Computed values

GFN1-xTB (tight binding) predicts that SnSi3Ge4 (Pmm2) has a unit-cell volume of 192.8 Å³ and a number of formula units Z of 1. HSE06+D3 predicts that AgHg₂AlSe₄ (#121) has a unit-cell volume (16 atoms) of 413.4 Å³. PET-OMAD-S (machine-learned potential) gives Zn₃S₂Te (#186) a unit-cell volume of 263.9 Å³, a number of atoms in the cell of 12 and a volume per atom of 22.00 Å³. DFT (r2SCAN) predicts that Pr2MgNi2 (P4/mbm) has a unit-cell volume (Z = 2) of 221.7 Å³. r2SCAN+rVV10 predicts that La6Si2BiTe3 (C2/m) has a unit-cell volume of 800.4 Å³ and a number of formula units Z of 2. MACE-MPA-0 (machine-learned potential) gives Hf₇W₆O₃₀ (#143) a unit-cell volume of 613.1 Å³ and a number of formula units Z of 1. DFT (PBEsol) predicts that Au₂HgSiS₄ (#121) has a unit-cell volume of 343.2 Å³ and a number of atoms in the cell of 16. rSCAN gives TiGe₂ (#180) a unit-cell volume of 141.4 Å³ and a number of atoms in the cell of 9.